Crystal, Functional, Conventional cell volume [Å³], Number of formula units Z, Volume per atom [Å³]
half-Heusler GdPdBi, revPBE, 318.4, 4, 26.53